## Co3NiSi8 [Pmmm]
SevenNet-l3i5 (machine-learned potential) results
cell volume V (Z = 1): 154.5 Å³

## CuAu2In4 [R-3m]
r2SCAN+rVV10 results
cell volume V (hexagonal axes): 450.7 Å³
number of formula units Z: 3
volume per atom: 21.46 Å³